Within GGA-PBEsol, L10 NiFe is found to have an a-axis lattice constant of 2.468 Å, a unit-cell edge length c of 3.533 Å, a calculated density of 8.838 g/cc, an avg. NN distance r$_{NN}$ of 2.468 Å and a mean Fe–neighbor distance (12 nearest neighbors) of 2.478 Å. As measured, NiFe (P4/mmm) has a = 2.533, c = 3.582 Å (tetrataenite, X-ray diffraction). As measured, NiFe (tetrataenite, P4/mmm) has a density of 8.28 g/cm³. Within r2SCAN with hybrid band edges, amorphous Zr0.6Hf0.4O2 on GaAs (remark: a learned potential made the glass; this method failed its lab check) is found to have a conduction band offset (CBO, the insulator minus the semiconductor) of 1.685 eV and a valence band offset (VBO, barrier for holes from the semiconductor into the insulator) of 2.717 eV.